DFT results

monoclinic ScHf5N4 (C2/m) | r2SCAN | energy above hull 78 meV/atom | cohesive energy 7.09 eV/atom | states at Fermi level 0.33 per eV per atom | unenhanced Sommerfeld coefficient 7.8 mJ/(mol K²) | density 11.9 g/cm³ | formation energy with spin-orbit coupling -1.587 eV/atom
rhombohedral Lu6IrO12 (R-3) | r2SCAN | volume at 300 K 12.86 Å³/atom | density at 300 K 9.75 g/cm³ | static bulk modulus 165 GPa | bulk modulus at 0 K 161 GPa | bulk modulus at 300 K 158 GPa | heat capacity at constant pressure at 300 K 380 J/(mol K)
monoclinic MnFeTe4 (P2/m) | r2SCAN+rVV10 | energy above hull 48 meV/atom | cohesive energy 3.28 eV/atom | states at Fermi level 0.47 per eV per atom | unenhanced Sommerfeld coefficient 6.60 mJ/(mol K²) | density 6.76 g/cm³ | formation energy with spin-orbit coupling -0.204 eV/atom
Ca4Rh2Zn3 (C2/m) | PBEsol+DMFT | electronic heat capacity coefficient γ 11.250 mJ/(mol K²)
SnTeI6 (C2/m) | r2SCAN+rVV10 | energy above hull 45 meV/atom | cohesive energy 2.09 eV/atom | states at Fermi level 0.04 per eV per atom | unenhanced Sommerfeld coefficient 0.80 mJ/(mol K²) | density 5.21 g/cm³ | formation energy with spin-orbit coupling -0.245 eV/atom
tetragonal TiCu2Ni2 (I4/mmm) | PBEsol+DMFT | electronic heat capacity coefficient γ 15.130 mJ/(mol K²)
tetragonal SrPdAl (P4/nmm) | r2SCAN | energy above hull 28 meV/atom | cohesive energy 3.81 eV/atom | states at Fermi level 0.61 per eV per atom | unenhanced Sommerfeld coefficient 4.29 mJ/(mol K²) | density 5.02 g/cm³
tetragonal YCuSb2 (P4/nmm) | r2SCAN | energy above hull 0.0 meV/atom | cohesive energy 3.98 eV/atom | states at Fermi level 0.30 per eV per atom | unenhanced Sommerfeld coefficient 2.84 mJ/(mol K²) | density 7.19 g/cm³ | formation energy with spin-orbit coupling -0.700 eV/atom
tetragonal Zr3ZnAl2 (P4/mmm) | r2SCAN | energy above hull 74 meV/atom | cohesive energy 4.70 eV/atom | states at Fermi level 0.93 per eV per atom | unenhanced Sommerfeld coefficient 13.14 mJ/(mol K²) | density 5.75 g/cm³
tetragonal Ni9Zn2Sn (P4/mmm) | r2SCAN | energy above hull 26 meV/atom | cohesive energy 4.11 eV/atom | states at Fermi level 0.67 per eV per atom | unenhanced Sommerfeld coefficient 18.8 mJ/(mol K²) | density 9.32 g/cm³ | formation energy with spin-orbit coupling -0.103 eV/atom
tetragonal RuSi2 (I4/mcm) | PBEsol+DMFT | electronic heat capacity coefficient γ 3.105 mJ/(mol K²)
cubic Hg3BeTe4 (P-43m) | r2SCAN+rVV10 | vibrational entropy (50 K) 96.8 J/(mol K) | vibrational entropy (100 K) 186.4 J/(mol K) | vibrational entropy (200 K) 302.4 J/(mol K) | vibrational entropy (298 K) 376.8 J/(mol K) | vibrational entropy (600 K) 512.8 J/(mol K) | vibrational entropy (1000 K) 613.6 J/(mol K)